r2SCAN+rVV10 gives monoclinic K2Pu2VS6 (C2/m, #12) a plasma frequency of 0.24 eV, a Fermi velocity vF (rms) of 0.59 ×10⁵ m/s, an interconnect figure of merit ρλ of 606 ×10⁻¹⁶ Ω m², a smallest principal plasma frequency of 0.06 eV, a largest principal plasma frequency of 0.39 eV and a resistivity × MFP along the best axis of 239 ×10⁻¹⁶ Ω m².
r²SCAN gives orthorhombic Zr2AuAl (Pmmm, #47) a plasma frequency of 5.16 eV, a Fermi velocity vF (rms) of 5.37 ×10⁵ m/s, an interconnect figure of merit ρλ of 10.5 ×10⁻¹⁶ Ω m², a smallest principal plasma frequency of 3.49 eV, a largest principal plasma frequency of 6.78 eV and a resistivity × MFP along the best axis of 6.31 ×10⁻¹⁶ Ω m².
r²SCAN predicts that AgInGa2 (P21/m) has a plasma frequency of 7.39 eV, a Fermi velocity vF (rms) of 11.3 ×10⁵ m/s, an interconnect figure of merit ρλ of 10.6 ×10⁻¹⁶ Ω m², a smallest principal plasma frequency of 6.80 eV, a largest principal plasma frequency of 7.92 eV and a resistivity × MFP along the best axis of 9.72 ×10⁻¹⁶ Ω m².
r²SCAN predicts that Ru2TaSi (I4/mmm) has a plasma frequency of 4.43 eV, a Fermi velocity vF (rms) of 5.39 ×10⁵ m/s, an interconnect figure of merit ρλ of 13.6 ×10⁻¹⁶ Ω m², a smallest principal plasma frequency of 2.45 eV, a largest principal plasma frequency of 6.86 eV and a resistivity × MFP along the best axis of 5.59 ×10⁻¹⁶ Ω m².
r²SCAN gives monoclinic Sc3Ag2Ga4 (C2/m, #12) a plasma frequency of 3.46 eV, a Fermi velocity vF (rms) of 3.95 ×10⁵ m/s, an interconnect figure of merit ρλ of 17.6 ×10⁻¹⁶ Ω m², a smallest principal plasma frequency of 3.09 eV, a largest principal plasma frequency of 3.80 eV and a resistivity × MFP along the best axis of 14.4 ×10⁻¹⁶ Ω m².
r²SCAN predicts that Ba2SrZn6 (P6/mmm) has a plasma frequency of 4.21 eV, a Fermi velocity vF (rms) of 5.16 ×10⁵ m/s, an interconnect figure of merit ρλ of 16.1 ×10⁻¹⁶ Ω m², a smallest principal plasma frequency of 4.10 eV, a largest principal plasma frequency of 4.42 eV and a resistivity × MFP along the best axis of 12.8 ×10⁻¹⁶ Ω m².
r²SCAN gives cubic LuCu6O8Br (Fm-3m, #225) a plasma frequency of 1.28 eV, a Fermi velocity vF (rms) of 2.52 ×10⁵ m/s, an interconnect figure of merit ρλ of 78.1 ×10⁻¹⁶ Ω m² and a degree of spin polarization of the current of 100 %.
r²SCAN predicts that monoclinic V2WMoC3 (Cm, #8) has a plasma frequency of 4.22 eV, a Fermi velocity vF (rms) of 3.75 ×10⁵ m/s, an interconnect figure of merit ρλ of 11.1 ×10⁻¹⁶ Ω m², a smallest principal plasma frequency of 3.52 eV, a largest principal plasma frequency of 5.21 eV and a resistivity × MFP along the best axis of 7.56 ×10⁻¹⁶ Ω m².
r²SCAN predicts that Sr2RhAl2 (R-3m) has a plasma frequency of 3.28 eV, a Fermi velocity vF (rms) of 5.87 ×10⁵ m/s, an interconnect figure of merit ρλ of 31.4 ×10⁻¹⁶ Ω m², a smallest principal plasma frequency of 0.82 eV, a largest principal plasma frequency of 3.97 eV and a resistivity × MFP along the best axis of 22.1 ×10⁻¹⁶ Ω m².
r²SCAN predicts that tetragonal NiIrGaAl (P4mm, #99) has a plasma frequency of 4.96 eV, a Fermi velocity vF (rms) of 5.85 ×10⁵ m/s, an interconnect figure of merit ρλ of 12.3 ×10⁻¹⁶ Ω m², a smallest principal plasma frequency of 4.93 eV, a largest principal plasma frequency of 5.03 eV and a resistivity × MFP along the best axis of 10.6 ×10⁻¹⁶ Ω m².
r²SCAN predicts that orthorhombic CaCo2SiC (Cmcm, #63) has a plasma frequency of 3.69 eV, a Fermi velocity vF (rms) of 3.95 ×10⁵ m/s, an interconnect figure of merit ρλ of 15.1 ×10⁻¹⁶ Ω m², a smallest principal plasma frequency of 3.39 eV, a largest principal plasma frequency of 3.87 eV and a resistivity × MFP along the best axis of 13.0 ×10⁻¹⁶ Ω m².
r²SCAN predicts that orthorhombic IrPtB (Fdd2, #43) has a plasma frequency of 3.81 eV, a Fermi velocity vF (rms) of 4.11 ×10⁵ m/s, an interconnect figure of merit ρλ of 15.0 ×10⁻¹⁶ Ω m², a smallest principal plasma frequency of 2.70 eV, a largest principal plasma frequency of 4.34 eV and a resistivity × MFP along the best axis of 12.2 ×10⁻¹⁶ Ω m².
r2SCAN+rVV10 predicts that BaPt4Bi12 (Im-3) has a plasma frequency of 3.62 eV, a Fermi velocity vF (rms) of 5.32 ×10⁵ m/s and an interconnect figure of merit ρλ of 22.1 ×10⁻¹⁶ Ω m².
r²SCAN gives Ti2Pt2Cu2ZnAl (P-4m2) a plasma frequency of 3.14 eV, a Fermi velocity vF (rms) of 2.78 ×10⁵ m/s, an interconnect figure of merit ρλ of 14.8 ×10⁻¹⁶ Ω m², a smallest principal plasma frequency of 3.13 eV, a largest principal plasma frequency of 3.15 eV and a resistivity × MFP along the best axis of 14.6 ×10⁻¹⁶ Ω m².
r²SCAN gives trigonal NiPtSn2 (P-3m1, #164) a plasma frequency of 7.04 eV, a Fermi velocity vF (rms) of 9.31 ×10⁵ m/s, an interconnect figure of merit ρλ of 9.55 ×10⁻¹⁶ Ω m², a smallest principal plasma frequency of 5.16 eV, a largest principal plasma frequency of 7.82 eV and a resistivity × MFP along the best axis of 7.73 ×10⁻¹⁶ Ω m².
r²SCAN predicts that Ca5Pt2Ag (I4/mcm) has a plasma frequency of 2.89 eV, a Fermi velocity vF (rms) of 3.69 ×10⁵ m/s, an interconnect figure of merit ρλ of 23.6 ×10⁻¹⁶ Ω m², a smallest principal plasma frequency of 2.89 eV, a largest principal plasma frequency of 2.90 eV and a resistivity × MFP along the best axis of 23.1 ×10⁻¹⁶ Ω m².
r²SCAN gives FeNi2CuN (P4/mmm) a plasma frequency of 2.23 eV, a Fermi velocity vF (rms) of 1.91 ×10⁵ m/s, an interconnect figure of merit ρλ of 21.4 ×10⁻¹⁶ Ω m², a smallest principal plasma frequency of 1.79 eV, a largest principal plasma frequency of 2.43 eV and a resistivity × MFP along the best axis of 18.4 ×10⁻¹⁶ Ω m².
r²SCAN gives orthorhombic Y6Cu5Au (Cmmm, #65) a plasma frequency of 4.54 eV, a Fermi velocity vF (rms) of 5.63 ×10⁵ m/s, an interconnect figure of merit ρλ of 14.0 ×10⁻¹⁶ Ω m², a smallest principal plasma frequency of 4.30 eV, a largest principal plasma frequency of 4.68 eV and a resistivity × MFP along the best axis of 13.1 ×10⁻¹⁶ Ω m².
r2SCAN+U gives double perovskite Sr2FeIrO6 (C2/m, #12) a plasma frequency of 2.52 eV, a Fermi velocity vF (rms) of 3.62 ×10⁵ m/s, an interconnect figure of merit ρλ of 29.4 ×10⁻¹⁶ Ω m², a smallest principal plasma frequency of 2.48 eV, a largest principal plasma frequency of 2.54 eV and a resistivity × MFP along the best axis of 29.2 ×10⁻¹⁶ Ω m².
r2SCAN+rVV10 predicts that tetragonal LaTe2 (lanthanum ditelluride) (P4/nmm, #129) has a plasma frequency of 4.69 eV, a Fermi velocity vF (rms) of 12.5 ×10⁵ m/s, an interconnect figure of merit ρλ of 28.8 ×10⁻¹⁶ Ω m², a smallest principal plasma frequency of 0.28 eV, a largest principal plasma frequency of 5.74 eV and a resistivity × MFP along the best axis of 19.3 ×10⁻¹⁶ Ω m².
r2SCAN+rVV10 gives MgIn15Bi4 (P4/mmm) a plasma frequency of 6.02 eV, a Fermi velocity vF (rms) of 9.49 ×10⁵ m/s, an interconnect figure of merit ρλ of 13.7 ×10⁻¹⁶ Ω m², a smallest principal plasma frequency of 4.40 eV, a largest principal plasma frequency of 6.68 eV and a resistivity × MFP along the best axis of 11.3 ×10⁻¹⁶ Ω m².
r²SCAN predicts that Hf4NiZn (P4/mcc) has a plasma frequency of 3.19 eV, a Fermi velocity vF (rms) of 2.43 ×10⁵ m/s, an interconnect figure of merit ρλ of 12.7 ×10⁻¹⁶ Ω m², a smallest principal plasma frequency of 3.10 eV, a largest principal plasma frequency of 3.36 eV and a resistivity × MFP along the best axis of 10.9 ×10⁻¹⁶ Ω m².
r²SCAN predicts that Sc4Ta2Ga3N3 (C2/c) has a plasma frequency of 2.96 eV, a Fermi velocity vF (rms) of 4.60 ×10⁵ m/s, an interconnect figure of merit ρλ of 27.6 ×10⁻¹⁶ Ω m², a smallest principal plasma frequency of 1.27 eV, a largest principal plasma frequency of 3.52 eV and a resistivity × MFP along the best axis of 19.7 ×10⁻¹⁶ Ω m².
r²SCAN predicts that tetragonal Sc3Cu2Ga (P4/mmm, #123) has a plasma frequency of 4.20 eV, a Fermi velocity vF (rms) of 4.33 ×10⁵ m/s, an interconnect figure of merit ρλ of 12.6 ×10⁻¹⁶ Ω m², a smallest principal plasma frequency of 3.55 eV, a largest principal plasma frequency of 4.49 eV and a resistivity × MFP along the best axis of 11.3 ×10⁻¹⁶ Ω m².